Calculated properties

crystal; symmetry; theory; result
Ba2NiPdO5; P-1; r2SCAN+U; "cell volume 289.8 Å³; number of atoms in the cell 18; volume per atom 16.10 Å³"
CdZnNb2O7; C2; DFT-PBEsol; cell volume (Z = 2) 314.9 Å³